{"compound": "AlGa2As2Sb", "space_group": "P3m1", "method": "PET-OMat-S (machine-learned potential)", "cell volume (Z = 1) [Å³]": 155.8}